Calculated properties

r²SCAN predicts that Sc2CuAg (Fm-3m) has a calculated VBM–CBM gap of 0.00 eV. r²SCAN predicts that Li2O2 (R3m) has a smallest oxygen–oxygen separation d_min of 1.53 Å and a Li–O nearest-neighbor distance of 1.92 Å. r²SCAN gives K4CuGe2O7 (P-1) an electron DOS effective mass of 21 m0, an effective density of states at the conduction band edge at 300 K of 2.4e+21 cm^-3, a ΔE to next CB (same spin) of 0.92 eV, a hole DOS mass m_dh of 19 m0, an effective density of states in the valence band at 300 K of 2e+21 cm^-3 and a splitting between the top valence band and the next same-spin band of 0.80 eV. M06-SX predicts that La4In5S13 (Pbam) has a calculated VBM–CBM gap of 0.00 eV. r2SCAN+rVV10 predicts that amorphous Sn60Mg24Ge16 oxide (remark: a learned potential made the glass; this method failed its lab check; its conductivities tend to be low) has a vibrational thermal conductivity at 600 K in the Allen–Feldman model of 0.949 W/(m·K). r2SCAN+rVV10 predicts that Sn4SbTe5 (I4/mmm) has a spin polarization P of the electric current (P < 0 for minority spin) of 0.00 %, an rms group velocity of electrons at the Fermi energy of 8.03 10⁵ m/s, a minimum directional plasma frequency of 2.63 eV, a ρλ product of 33.7 10⁻¹⁶ Ω m², a product of bulk resistivity and mean free path along the most favourable axis of 30.3 10⁻¹⁶ Ω m² and a ρλ along the worst axis of 43.6 10⁻¹⁶ Ω m². HSE06 gives a neutral niobium-on-tungsten antisite (next to 2 Nb and 6 Ta) in Ta2NbW3 (Cmmm) (periodic cell with 36 atoms) a DOS near E_F (about ±0.4 eV) of 0.655 states/eV per atom. r²SCAN gives a random alloy of Ba0.25Sr1.75SiO4 (Pnma) (remark: The cell didn't keep the structure that is given, since the atoms of one kind of site moved 0.35 Å together, so its values are those of a distorted form) a mixing enthalpy of 1.7 meV/atom, a regular-solution interaction parameter of 0.055 eV per shared site, a D_calc of 4.65 g/cm³ and a volume expansion relative to Vegard's rule of 0.9 %. r2SCAN+rVV10 with HSE06 band edges gives zinc-site lithium in ZnInGeAs3 (Cm) (optimal growth conditions for forming the defect) a formation energy (E_F = E_g/2) of 0.57 eV. r²SCAN predicts that Ba2SrCaAg (P4/mmm) has a Drude plasma frequency of 2.31 eV, an rms Fermi velocity ⟨v_F²⟩^(1/2) of 3.77 ×10⁵ m/s, a figure of merit ρ_0λ of 37.5 ×10⁻¹⁶ Ω m², a lowest free-carrier plasma energy of 2.12 eV, a plasma frequency along the direction where it is highest of 2.40 eV and a ρλ along the most favorable axis of 35.7 ×10⁻¹⁶ Ω m². r²SCAN gives ordered YIn1.5Ga1.5 (Pmmm) an ε_2 at 3 eV excluding the intraband (Drude) term of 12 and an ε_2 at 5 eV excluding the intraband (Drude) term of 7.0. r2SCAN+rVV10 gives TlPaO3 (Pm-3m) a shear modulus μ of 62 GPa and a Young's modulus of elasticity of 163 GPa. r2SCAN+U shifted to the HSE06 gap predicts that CoSn(SO4)2 (P-1) has a long-wavelength refractive index of 1.78, a high-frequency dielectric constant of 3.19, a refractive index at 589 nm of 1.81, a long-wavelength refractive-index anisotropy of 0.033, an optical anisotropy Δn (589 nm) of 0.032 and an Abbe number (ν_d) of 40. r²SCAN gives TiPt6Cu3 (P21/m) an average net Bader charge per Ti atom of 1.67 e, an average net Bader charge per Pt atom of -0.47 e and an average net Bader charge per Cu atom of 0.38 e. PBEsol gives ScAlO3 (C2/m) (temperature: 300, grain: 20) a c-axis lattice thermal conductivity at 300 K (BTE, PBEsol) of 19.88 W/(m·K). HSE06 gives a complex of oxygen-site fluorine and zirconium-site lanthanum in zircon (ZrSiO4) a metastable acceptor level (0/−) above E_v of 6.05 eV and a metastable acceptor level (0/−) below E_c of 0.40 eV. r²SCAN predicts that the V3ON(10-14) surface (R-3) has an E_surf of 1.95 J/m^2. r2SCAN shifted to the HSE06 gap gives KBeCmF6 (P21/m) a refractive index for 589 nm light polarised at an angle of 52° to the a-axis of 1.47, a n (λ = 589 nm, E at 29° to c) of 1.47 and a refractive index at 589 nm for light polarized along b of 1.48. r²SCAN predicts that indium-site lead in NaInSe2 (R-3m) (1 of 7 replaced) has a substitution energy of 1.19 eV. r2SCAN+D3(BJ) predicts that HfPt2S6 (C2/m) has a hole effective mass m_h* harmonically averaged over directions of 0.797 m0. r²SCAN gives MnFe6Al (Cmmm) a net magnetization of 1.26 μB/atom. r2SCAN+rVV10 gives C11H11CdN3O8 (P-1) a stiffness coefficient c45 of -7.8 GPa, a stiffness coefficient c46 of -1.3 GPa and a stiffness coefficient c56 of 2.1 GPa. DD-RSH-CAM gives Li on Mg's site in clinoenstatite (MgSiO3) (P21/c) (site 4e at 0.24 0.01 0.46) (remark: further charges may be stable) an emission linewidth at 300 K for electron capture by the 0 charge state of 0.93 eV. BEEF-vdW gives Ir2Pt (Immm) an atomic volume of 15.0 Å³/atom. dielectric-dependent PBE0 gives a-Er0.6Si0.4O1.7 on GaN (remark: a learned potential made the glass; 4f levels left out) a calculated energy gap of the insulator of 6.850 eV. r²SCAN gives AuCu3-type YTl3 an ε_2 at 3 eV excluding the intraband (Drude) term of 9.6 and an ε_2 at 5 eV excluding the intraband (Drude) term of 5.4. PBEsol predicts that Sr2AuN (R-3m) has a lowest ω_opt(Γ) (< 0 if imaginary) of 62.24 cm-1. HSE06 gives Sc2Tc2O7 (Fd-3m) a calculated VBM–CBM gap of 2.66 eV. r²SCAN gives CaCuScTe2S (Cmcm) an unsigned quadrupole coupling constant (QCC) of Cu of 7.00 MHz, a position of the highest-frequency peak in the copper NQR spectrum of 3.54 MHz, a principal component of the electric field gradient at the scandium site of -0.64 ×10²¹ V/m², a quadrupole asymmetry parameter for scandium of 0.58, an unsigned quadrupole coupling constant (QCC) of Sc of 3.39 MHz and a position of the highest-frequency peak in the scandium NQR spectrum of 0.700 MHz. r²SCAN gives glassy Mo44W6B40N10 (at.%) (remark: a learned potential made the glass) a Kubo–Greenwood electrical resistivity at 300 K of 168 μΩ·cm. r²SCAN predicts that Sr7W4O19 (C2/m) has a heat of formation of -2.96 eV atom⁻¹. r2SCAN shifted to the HSE06 gap predicts that CaV2O6 (Pmn21) has a n (E ∥ a, λ = 589 nm) of 2.08, a refractive index at 589 nm for light polarized along b of 2.24 and a n (E ∥ c, λ = 589 nm) of 2.02.